Calculated properties

r²SCAN+rVV10 predicts that Sb55Se18Te16Ga11 glass (remark: a learned potential made the glass) has a density of 5.767 g/cm³, a Young's modulus of 29.1 GPa, a mean coordination of 3.00, a mean bond length of 2.768 Å and a formation energy of -0.0890 eV/atom.